First-principles data

[r²SCAN] GaZnMg (Amm2): unit cell volume (18 atoms) = 313.9 Å³
[MACE-MPA-0 (machine-learned potential)] ScAlO3 (scandium orthoaluminate) (Cm): unit cell volume (20 atoms) = 220.6 Å³
[LDA] HgCd4SeTe4 (R3m): unit cell volume (hexagonal axes) = 971.6 Å³, number of formula units Z = 3
[r²SCAN] AgBiS2 (silver bismuth sulphide) (R-3m): unit cell volume (hexagonal axes) = 267.0 Å³, number of atoms in the cell = 12, volume per atom = 22.25 Å³